{"formula": "CrTaO5", "sg": "Pnma", "xc": "r2SCAN+U", "nearest neighbours (Cr–O) [Å]": 1.66, "nearest neighbours (Ta–O) [Å]": 1.90}
{"formula": "LaFe₂Ga₃", "sg": "Cmcm, No. 63", "xc": "DFT (r2SCAN)", "nearest neighbours (Fe–Ga) [Å]": 2.46, "nearest neighbours (La–Ga) [Å]": 3.17}
{"formula": "MnPaTeS₂", "sg": "P2₁/m, No. 11", "xc": "DFT (r2SCAN)", "nearest neighbours (Mn–S) [Å]": 2.49, "nearest neighbours (Pa–S) [Å]": 2.78, "nearest neighbours (Mn–Te) [Å]": 2.85}
{"formula": "Sc₃ZrCo₄", "sg": "P4/mmm, No. 123", "xc": "DFT (r2SCAN)", "nearest neighbours (Sc–Co) [Å]": 2.72, "nearest neighbours (Zr–Co) [Å]": 2.72}
{"formula": "Sr₂BiS₄", "sg": "Pbam, No. 55", "xc": "r2SCAN+rVV10", "nearest neighbours (Bi–S) [Å]": 2.67, "nearest neighbours (Sr–S) [Å]": 2.96}
{"formula": "Ru2ZnAl3", "sg": "P4/mmm", "xc": "DFT (r2SCAN)", "nearest neighbours (Ru–Al) [Å]": 2.52, "nearest neighbours (Zn–Al) [Å]": 2.67}
{"formula": "TiCrAlC", "sg": "P6₃mc, No. 186", "xc": "DFT (r2SCAN)", "nearest neighbours (Cr–C) [Å]": 1.99, "nearest neighbours (Ti–C) [Å]": 2.09, "nearest neighbours (Cr–Al) [Å]": 2.70}
{"formula": "BaFe₂S₃", "sg": "Pm, No. 6", "xc": "DFT (r2SCAN)", "nearest neighbours (Fe–S) [Å]": 2.27, "nearest neighbours (Ba–S) [Å]": 3.31}
{"formula": "Li₂V(AsO₄)(CO₃)", "sg": "P2₁/m, No. 11", "xc": "DFT (r2SCAN)", "nearest neighbours (C–O) [Å]": 1.25, "nearest neighbours (As–O) [Å]": 1.68, "nearest neighbours (V–O) [Å]": 1.94, "nearest neighbours (Li–O) [Å]": 1.99}
{"formula": "ScCl₃", "sg": "R3̄, No. 148", "xc": "r2SCAN+rVV10", "nearest neighbours (Sc–Cl) [Å]": 2.49}
{"formula": "La2YCu2", "sg": "P4/mbm", "xc": "DFT (r2SCAN)", "nearest neighbours (Cu–Cu) [Å]": 2.80, "nearest neighbours (La–Cu) [Å]": 3.07, "nearest neighbours (Y–Cu) [Å]": 3.26}
{"formula": "BaRh₅As₃", "sg": "Cmcm, No. 63", "xc": "DFT (r2SCAN)", "nearest neighbours (Rh–As) [Å]": 2.35, "nearest neighbours (Ba–As) [Å]": 3.37}
{"formula": "Ag₂CdO₄", "sg": "I4₁/a, No. 88", "xc": "DFT (r2SCAN)", "nearest neighbours (Ag–O) [Å]": 2.00, "nearest neighbours (Cd–O) [Å]": 2.40}
{"formula": "K3AgAu2Cl9", "sg": "P-3m1", "xc": "r2SCAN+rVV10", "nearest neighbours (Au–Cl) [Å]": 2.50, "nearest neighbours (Ag–Cl) [Å]": 2.55, "nearest neighbours (K–Cl) [Å]": 3.50}
{"formula": "KSm(SO₄)₂", "sg": "P1̄, No. 2", "xc": "DFT (r2SCAN)", "nearest neighbours (S–O) [Å]": 1.47, "nearest neighbours (Sm–O) [Å]": 2.37, "nearest neighbours (K–O) [Å]": 2.63}
{"formula": "Rb₄YNp₃Se₈", "sg": "R3̄m, No. 166", "xc": "r2SCAN+rVV10", "nearest neighbours (Y–Se) [Å]": 2.91, "nearest neighbours (Np–Se) [Å]": 2.95, "nearest neighbours (Rb–Se) [Å]": 3.41}
{"formula": "monoclinic Mg₂B₂O₅", "xc": "DFT (r2SCAN)", "nearest neighbours (B–O) [Å]": 1.34, "nearest neighbours (Mg–O) [Å]": 1.98}
{"formula": "Mn₂Au₃Zn", "sg": "Cmmm, No. 65", "xc": "DFT (r2SCAN)", "nearest neighbours (Au–Zn) [Å]": 2.71, "nearest neighbours (Mn–Au) [Å]": 2.75}
{"formula": "Rb2CuAuBr6", "sg": "I4/mmm", "xc": "r2SCAN+rVV10", "nearest neighbours (Cu–Br) [Å]": 2.32, "nearest neighbours (Au–Br) [Å]": 2.50, "nearest neighbours (Rb–Br) [Å]": 3.73}
{"formula": "Fe3Ge", "sg": "Pm-3n", "xc": "DFT (r2SCAN)", "nearest neighbours (Fe–Fe) [Å]": 2.31, "nearest neighbours (Fe–Ge) [Å]": 2.59}
{"formula": "Pd₂Pt₃Ag", "sg": "P4/mmm, No. 123", "xc": "DFT (r2SCAN)", "nearest neighbours (Ag–Ag) [Å]": 2.77, "nearest neighbours (Pd–Pd) [Å]": 2.77, "nearest neighbours (Pt–Pt) [Å]": 2.77}
{"formula": "BaCa₂Mg₂Ga₂", "sg": "R3̄m, No. 166", "xc": "DFT (r2SCAN)", "nearest neighbours (Mg–Ga) [Å]": 2.85, "nearest neighbours (Ca–Ga) [Å]": 3.15, "nearest neighbours (Ba–Mg) [Å]": 3.78}
{"formula": "C₁₃H₁₆ClNOS", "sg": "P1̄, No. 2", "xc": "r2SCAN+rVV10", "nearest neighbours (H–O) [Å]": 0.99, "nearest neighbours (C–H) [Å]": 1.08, "nearest neighbours (C–N) [Å]": 1.33, "nearest neighbours (C–C) [Å]": 1.37, "nearest neighbours (C–S) [Å]": 1.68, "nearest neighbours (H–Cl) [Å]": 2.04}
{"formula": "SrNi₄Ga₈", "sg": "I4/mmm, No. 139", "xc": "DFT (r2SCAN)", "nearest neighbours (Ni–Ga) [Å]": 2.51, "nearest neighbours (Sr–Ga) [Å]": 2.98}
{"formula": "Ca2LaMg9", "sg": "R-3m", "xc": "DFT (r2SCAN)", "nearest neighbours (Mg–Mg) [Å]": 3.05, "nearest neighbours (Ca–Mg) [Å]": 3.55, "nearest neighbours (La–Mg) [Å]": 3.55}
{"formula": "Rb₃CuMg₂Cl₉", "sg": "C2/m, No. 12", "xc": "r2SCAN+rVV10", "nearest neighbours (Cu–Cl) [Å]": 2.27, "nearest neighbours (Mg–Cl) [Å]": 2.45, "nearest neighbours (Rb–Cl) [Å]": 3.38}
{"formula": "Sb₃Se₄", "sg": "C2/m, No. 12", "xc": "r2SCAN+rVV10", "nearest neighbours (Sb–Se) [Å]": 2.67}
{"formula": "VWPt₂", "sg": "Cmmm, No. 65", "xc": "DFT (r2SCAN)", "nearest neighbours (Pt–Pt) [Å]": 2.70, "nearest neighbours (V–W) [Å]": 2.70}
{"formula": "ScNiAl₅", "sg": "P4/mmm, No. 123", "xc": "DFT (r2SCAN)", "nearest neighbours (Ni–Al) [Å]": 2.45, "nearest neighbours (Al–Al) [Å]": 2.64, "nearest neighbours (Sc–Al) [Å]": 2.87}
{"formula": "Dy₅(BO₃)₂F₉", "sg": "C2/c, No. 15", "xc": "DFT (r2SCAN)", "nearest neighbours (B–O) [Å]": 1.37, "nearest neighbours (Dy–F) [Å]": 2.21}
{"formula": "Ca₂Cu₄AlSi₃", "sg": "P4̄m2, No. 115", "xc": "DFT (r2SCAN)", "nearest neighbours (Cu–Si) [Å]": 2.37, "nearest neighbours (Cu–Al) [Å]": 2.45, "nearest neighbours (Ca–Si) [Å]": 3.06}
{"formula": "Tl2Ga2Te3", "sg": "C2/m", "xc": "r2SCAN+rVV10", "nearest neighbours (Ga–Ga) [Å]": 2.43, "nearest neighbours (Ga–Te) [Å]": 2.67, "nearest neighbours (Tl–Te) [Å]": 3.39}